PBE0 gives a defect pair of Hf-site Al and Hf-site Al ($\mathrm{Al_{Hf}}$–$\mathrm{Al_{Hf}}$) in monoclinic hafnium oxide a binding energy (positive if they attract) (Al_Hf(0) + Al_Hf(0) → Al_Hf–Al_Hf(0)) of 1.85 eV and a binding energy (positive if they attract) (Al_Hf(-1) + Al_Hf(-1) → Al_Hf–Al_Hf(-2)) of -0.02 eV.

r²SCAN predicts that a defect pair of N-site As and the H interstitial ($\mathrm{As_{N}}$–$\mathrm{H_{i}}$) in gallium nitride (GaN) has a binding energy (positive if they attract) (As_N(0) + H_i(+1) → As_N–H_i(+1)) of 0.11 eV and a binding energy (positive if they attract) (As_N(0) + H_i(-1) → As_N–H_i(-1)) of 0.40 eV.

HSE gives Fe on Ga's site next to S on O's site in beta-Ga2O3 (space group C2/m) (remark: Fe_Ga–S_O(+4) may not be converged; S_O(+4) may not be converged; the host may rearrange around S_O(+4)) a binding energy (positive if they attract) (Fe_Ga(0) + S_O(+4) → Fe_Ga–S_O(+4)) of 0.06 eV.

PBE0 predicts that a defect pair of Al-site La and the Cu interstitial ($\mathrm{La_{Al}}$–$\mathrm{Cu_{i}}$) in sapphire (alumina) (remark: La_Al–Cu_i(+4) may not be converged) has a binding energy (positive if they attract) (La_Al(+1) + Cu_i(+3) → La_Al–Cu_i(+4)) of -0.37 eV.